Calculated properties

formula & symmetry & functional & result \\
\hline
Na2SbAsTe4 & P2/m & r2SCAN+rVV10 & effective electron mass in the b direction 0.11 mₑ; electron effective mass along a 0.14 mₑ; conduction-band effective mass normal to the (001) plane 0.63 mₑ \\
K$_3$SiSe$_3$ & No. 12 & r2SCAN+rVV10 & effective electron mass in the b direction 0.41 mₑ; conduction-band effective mass at 5° from [10$\bar{1}$] 0.42 mₑ; conduction-band effective mass at 10° from [101] 5.8 mₑ \\